DFT results

zinc-blende SiGe (F-43m), Ge vacancy, an ordered alloy; HSE06 (remark: v_Ge(0) can rearrange into a lower defect; shallow levels aren't counted); highest stable charge 0 e
monoclinic HfO2 (P21/c), Y on Hf's site next to Zr on Hf's site; HSE06 (remark: shallow levels aren't counted); highest stable charge 1 e; lowest stable charge -1 e
alpha-quartz SiO2 (P3221), Hf on Si's site next to a vacancy of O; HSE06 (remark: Hf_Si–v_O(+2) may not be converged; shallow levels aren't counted); highest stable charge 2 e
Si, manganese–gold defect pair (Mn_i–Au_Si); HSE06 (remark: shallow levels aren't counted); highest stable charge 1 e; lowest stable charge -1 e
MgO (Fm-3m), B on Mg's site next to B on Mg's site; HSE06 (remark: shallow levels aren't counted); highest stable charge 2 e; lowest stable charge -1 e
2H-MoS2, hydrogen–vacancy defect pair (H_i–V_S); HSE06 (remark: shallow levels aren't counted); highest stable charge 1 e; lowest stable charge -1 e
HfSiO4 (I4_1/amd), silicon–fluorine defect pair (Si_Hf–F_O); HSE06 (remark: shallow levels aren't counted); highest stable charge 2 e
GaP, magnesium–cadmium defect pair (Mg_Ga–Cd_Ga); HSE06 (remark: shallow levels aren't counted); highest stable charge 0 e; lowest stable charge -2 e